* CoGeTi (space group P6_3mc, no. 186): DFT (r2SCAN) cell volume V 82.95 Å³, number of formula units Z 2